DFT results

Calculations on IrSr3Zn2 (No. 62) with r²SCAN yield an energy above hull of 0.0 meV/atom, a cohesive energy of 2.88 eV/atom, a states at Fermi level of 0.60 per eV per atom, an unenhanced Sommerfeld coefficient of 8.52 mJ/(mol K²), a density of 5.39 g/cm³ and a formation energy with spin-orbit coupling of -0.298 eV/atom.
With r²SCAN, we obtain for AsSiTi (No. 129) an energy above hull of 50 meV/atom, a cohesive energy of 4.73 eV/atom, a states at Fermi level of 0.35 per eV per atom, an unenhanced Sommerfeld coefficient of 2.52 mJ/(mol K²) and a density of 5.32 g/cm³.
Calculations on Ga3Rh9Si2Y3 (No. 189) with r²SCAN yield an energy above hull of 0.0 meV/atom, a cohesive energy of 5.60 eV/atom, a states at Fermi level of 0.39 per eV per atom, an unenhanced Sommerfeld coefficient of 15.5 mJ/(mol K²) and a density of 9.07 g/cm³.
With r²SCAN, we obtain for CuPd12Sn3 (No. 123) an energy above hull of 29 meV/atom, a cohesive energy of 4.30 eV/atom, a states at Fermi level of 0.75 per eV per atom, an unenhanced Sommerfeld coefficient of 28.2 mJ/(mol K²), a density of 11.31 g/cm³ and a formation energy with spin-orbit coupling of -0.365 eV/atom.
With r²SCAN, we obtain for MgZn2-type KNa2 an energy above hull of 0.0 meV/atom, a cohesive energy of 1.00 eV/atom, a states at Fermi level of 0.56 per eV per atom, an unenhanced Sommerfeld coefficient of 3.96 mJ/(mol K²) and a density of 0.95 g/cm³.
With r²SCAN+rVV10, we obtain for Te3YZr (No. 11) an energy above hull of 95 meV/atom, a cohesive energy of 4.85 eV/atom, a states at Fermi level of 0.13 per eV per atom, an unenhanced Sommerfeld coefficient of 1.50 mJ/(mol K²), a density of 6.31 g/cm³ and a formation energy with spin-orbit coupling of -1.279 eV/atom.
With r²SCAN, we obtain for eta-CNi3W3 an energy above hull of 75 meV/atom, a cohesive energy of 6.51 eV/atom, a states at Fermi level of 0.86 per eV per atom, an unenhanced Sommerfeld coefficient of 14.14 mJ/(mol K²), a density of 14.73 g/cm³ and a formation energy with spin-orbit coupling of -0.004 eV/atom.
Calculations on NiMnTe6 (R-3) with r²SCAN yield an energy above hull of 151 meV/atom, a cohesive energy of 2.77 eV/atom, a states at Fermi level of 0.56 per eV per atom, an unenhanced Sommerfeld coefficient of 10.64 mJ/(mol K²), a density of 7.12 g/cm³ and a formation energy with spin-orbit coupling of -0.089 eV/atom.
Calculations on cubic antiperovskite Ba3SbN (Pm-3m) with r²SCAN+rVV10 yield an energy above hull of 63 meV/atom, a cohesive energy of 3.92 eV/atom, a states at Fermi level of 0.03 per eV per atom, an unenhanced Sommerfeld coefficient of 0.35 mJ/(mol K²), a density of 5.53 g/cm³ and a formation energy with spin-orbit coupling of -1.071 eV/atom.
With r²SCAN, we obtain for Co2NiSc3 (No. 123) an energy above hull of 0.0 meV/atom, a cohesive energy of 4.73 eV/atom, a states at Fermi level of 0.36 per eV per atom, an unenhanced Sommerfeld coefficient of 5.16 mJ/(mol K²) and a density of 5.54 g/cm³.
With r²SCAN, we obtain for CeRhPO (P4/nmm) an energy above hull of 0.0 meV/atom, a cohesive energy of 6.15 eV/atom, a states at Fermi level of 0.82 per eV per atom, an unenhanced Sommerfeld coefficient of 7.76 mJ/(mol K²) and a density of 7.49 g/cm³.
With r²SCAN, we obtain for Nb4Ta2Ti5 (No. 12) an energy above hull of 65 meV/atom, a cohesive energy of 5.85 eV/atom, a states at Fermi level of 1.45 per eV per atom, an unenhanced Sommerfeld coefficient of 37.6 mJ/(mol K²), a density of 8.28 g/cm³ and a formation energy with spin-orbit coupling of 0.061 eV/atom.